{"compound": "Pt2SbTe", "space_group": "R3m, No. 160", "method": "r2SCAN+rVV10, from the Fermi surface", "average plasma frequency ωp [eV]": 6.53}
{"compound": "FeCoP", "space_group": "Pnma, No. 62", "method": "r2SCAN, from the Fermi surface", "average plasma frequency ωp [eV]": 2.27}
{"compound": "PtCuBe2", "space_group": "P4/mmm, No. 123", "method": "r2SCAN+rVV10, from the Fermi surface", "average plasma frequency ωp [eV]": 6.50}
{"compound": "Sc7Ru6Cl2", "space_group": "I4/mmm", "method": "r2SCAN+rVV10, from the Fermi surface", "average plasma frequency ωp [eV]": 4.30}
{"compound": "triiron silicide (Fe3Si)", "space_group": "Pm-3m, No. 221", "method": "r2SCAN, from the Fermi surface", "average plasma frequency ωp [eV]": 5.58}
{"compound": "Lu2IrSiTe", "space_group": "P6_3/mmc, No. 194", "method": "r2SCAN, from the Fermi surface", "average plasma frequency ωp [eV]": 3.34}
{"compound": "Y3RuI3", "space_group": "P2_1/m, No. 11", "method": "r2SCAN+rVV10, from the Fermi surface", "average plasma frequency ωp [eV]": 0.84}
{"compound": "Pt3Tl2Pb", "space_group": "P6/mmm, No. 191", "method": "r2SCAN+rVV10, from the Fermi surface", "average plasma frequency ωp [eV]": 5.49}
{"compound": "Pt2SbTe2", "space_group": "R3m, No. 160", "method": "r2SCAN+rVV10, from the Fermi surface", "average plasma frequency ωp [eV]": 3.15}
{"compound": "Ca4Tl3F2", "space_group": "I4/mmm", "method": "r2SCAN+rVV10, from the Fermi surface", "average plasma frequency ωp [eV]": 4.83}
{"compound": "SrPdTl2", "space_group": "Cmcm, No. 63", "method": "r2SCAN, from the Fermi surface", "average plasma frequency ωp [eV]": 4.41}
{"compound": "YPd2Si2", "space_group": "I4/mmm, No. 139", "method": "r2SCAN, from the Fermi surface", "average plasma frequency ωp [eV]": 5.59}